Calculated properties

crystal	symmetry	functional	theoretical least direct gap [eV]	theoretical band gap with spin-orbit coupling [eV]
orthorhombic NbTiRbO$_{5}$	Pnma	HSE06	4.61	4.42